formula  symmetry  method  electron band mass [m_0]
tetragonal CsRbBr₂  P4/mmm  r²SCAN+rVV10  0.32